{"compound": "hexagonal LiPt", "space_group": "P-6m2", "method": "r²SCAN+rVV10", "density [g/cc]": 12.48, "energy relative to competing phases [meV per atom]": -70, "cohesion energy [eV atom⁻¹]": 4.47, "Fermi-level density of states [per eV per atom]": 0.28}
{"compound": "a-Ge–As–Se (5 at.% Ge, 11 at.% As and 84 at.% Se)", "method": "r²SCAN+rVV10", "remark": "a learned potential made the glass", "density [g/cc]": 4.28}
{"compound": "trigonal Sc2SnN3", "space_group": "P-3m1", "method": "DFT-r2SCAN", "density [g/cc]": 5.891, "average distance from each atom to its closest neighbor [Å]": 2.219, "lattice constant a [Å]": 3.200, "unit-cell parameter c [Å]": 7.967}
{"compound": "SnNb2O6", "space_group": "R3", "method": "DFT-r2SCAN", "density [g/cc]": 5.31}
{"compound": "orthorhombic ZrTiCuZn", "space_group": "Pma2", "method": "DFT-r2SCAN", "density [g/cc]": 6.81}
{"compound": "a-Nb0.57La0.43Ox", "method": "r²SCAN+rVV10", "remark": "a learned potential made the glass", "density [g/cc]": 5.29}
{"compound": "hexagonal Sc10Ga3Sb3", "space_group": "P-62m", "method": "DFT-r2SCAN", "density [g/cc]": 4.85, "energy relative to competing phases [meV per atom]": -4, "cohesion energy [eV atom⁻¹]": 4.33, "Fermi-level density of states [per eV per atom]": 0.56}
{"compound": "triclinic NiAgZnBi2", "space_group": "P1", "method": "r²SCAN+rVV10", "density [g/cc]": 9.48, "energy relative to competing phases [meV per atom]": 54}
{"compound": "Lu3CuO6", "space_group": "Ibca", "method": "r²SCAN+U", "density [g/cc]": 8.91, "energy relative to competing phases [meV per atom]": 93}
{"compound": "triclinic Cu2AgP2", "space_group": "P1", "method": "r²SCAN+rVV10", "density [g/cc]": 6.42, "energy relative to competing phases [meV per atom]": 87, "cohesion energy [eV atom⁻¹]": 3.73, "Fermi-level density of states [per eV per atom]": 0.12}
{"compound": "tetragonal Nb3Se2", "space_group": "I4/mmm", "method": "optB86b-vdW", "density [g/cc]": 7.45, "energy relative to competing phases [meV per atom]": 24, "Fermi-level density of states [per eV per atom]": 0.40}
{"compound": "tetragonal Cu5Co13O24", "space_group": "I-4m2", "method": "r²SCAN+U", "density [g/cc]": 6.26, "energy relative to competing phases [meV per atom]": 5}
{"compound": "Fe–Mo–Al–B amorphous alloy (67 at.% Fe, 10 at.% Mo, 8 at.% Al and 15 at.% B)", "method": "DFT-r2SCAN", "remark": "a learned potential made the glass", "density [g/cc]": 7.310, "average coordination number Z": 12.2, "average bond length [Å]": 2.545, "formation energy per atom [eV atom⁻¹]": 0.069}
{"compound": "tetragonal In8Ga3Sn4", "space_group": "P-4m2", "method": "DFT-r2SCAN", "density [g/cc]": 6.95}
{"compound": "cubic NaBa4Lu3H6O6", "space_group": "Im-3m", "method": "DFT-r2SCAN", "density [g/cc]": 6.33, "cohesion energy [eV atom⁻¹]": 4.77}
{"compound": "hexagonal YW4B", "space_group": "P6/mmm", "method": "DFT-r2SCAN", "density [g/cc]": 13.62, "energy relative to competing phases [meV per atom]": 306, "cohesion energy [eV atom⁻¹]": 6.89, "Fermi-level density of states [per eV per atom]": 0.76}
{"compound": "Cs3VTe3S", "space_group": "Pnma", "method": "r²SCAN+rVV10", "density [g/cc]": 4.37, "energy relative to competing phases [meV per atom]": 62, "cohesion energy [eV atom⁻¹]": 3.33}
{"compound": "trigonal CeTh2S3", "space_group": "P-3m1", "method": "DFT-r2SCAN", "density [g/cc]": 8.19, "energy relative to competing phases [meV per atom]": 1, "cohesion energy [eV atom⁻¹]": 6.26, "Fermi-level density of states [per eV per atom]": 0.64}
{"compound": "rhombohedral BTe", "space_group": "R-3m", "method": "r²SCAN+D3(BJ)", "density [g/cc]": 5.562, "average distance from each atom to its closest neighbor [Å]": 1.988, "lattice constant a [Å]": 3.567, "unit-cell parameter c [Å]": 22.50, "mean Te-site bond distance (CN = 3) [Å]": 2.300}
{"compound": "monoclinic Y6Ir2O", "space_group": "P21/c", "method": "DFT-r2SCAN", "density [g/cc]": 7.30, "energy relative to competing phases [meV per atom]": 28, "cohesion energy [eV atom⁻¹]": 5.87, "Fermi-level density of states [per eV per atom]": 0.78}
{"compound": "Sc2Au4ZnAl", "space_group": "P-3m1", "method": "DFT-r2SCAN", "density [g/cc]": 11.05, "energy relative to competing phases [meV per atom]": 3, "cohesion energy [eV atom⁻¹]": 4.07, "Fermi-level density of states [per eV per atom]": 0.26}
{"compound": "a-Si0.55Sr0.24Na0.21Ox", "method": "r²SCAN+rVV10", "remark": "a learned potential made the glass", "density [g/cc]": 3.02}
{"compound": "hexagonal silver monobromide", "space_group": "P63/mmc", "method": "r²SCAN+rVV10", "density [g/cc]": 6.56, "energy relative to competing phases [meV per atom]": 6, "cohesion energy [eV atom⁻¹]": 2.76, "experimental value": "AgBr (Fm-3m): cohesive energy = 496.8 kJ/mol, or 2.5745 eV per atom (298 K); AgBr (rock-salt, Fm-3m): density = 6.473 g/cm³"}
{"compound": "pyrochlore Mn2Sc2O7", "method": "DFT-r2SCAN", "density [g/cc]": 4.72, "energy relative to competing phases [meV per atom]": -25, "cohesion energy [eV atom⁻¹]": 6.00}